DFT results

PET-MAD, by classical dynamics at 300 K gives rutile-type TaO<sub>2</sub> (temperature: 1600) a linear thermal expansion coefficient at 300 K from molecular dynamics with a universal interatomic potential of 3.9 10⁻⁶/K.